Simulation summary

gallium niobate (GaNbO4) (space group Pnc2) was studied in r2SCAN, where its cell volume (12 atoms) equals 127.7 Å³ and its volume per atom equals 10.64 Å³.
NbPtCu2 (space group P4/mmm) was studied in BLYP, where its volume of the unit cell (4 atoms) equals 63.02 Å³.
Within HSE06, Be2GeSiAs3P (space group P1) is found to have a volume of the unit cell of 149.0 Å³ and a number of formula units Z of 1.
AgNiAuF6 (space group P-31c) was studied in r2SCAN+U, where its unit cell volume equals 256.1 Å³ and its number of atoms in the cell equals 18.
Within r2SCAN, Mg2Fe2Tc2O9 (space group P-3c1) is found to have a conventional cell volume (Z = 2) of 311.1 Å³.
BaCaBr4 (space group P2/c) was studied in r2SCAN+rVV10, where its cell volume V equals 416.8 Å³, its number of formula units Z equals 2 and its volume per atom equals 34.73 Å³.
Within PBEsol, Cd3Hg2S4Se (space group I-4m2) is found to have a cell volume V (20 atoms) of 512.3 Å³.
Within PBE+U, GdMnIn4 (space group Cmcm) is found to have a volume of the conventional unit cell (24 atoms) of 573.1 Å³ and a volume per atom of 23.88 Å³.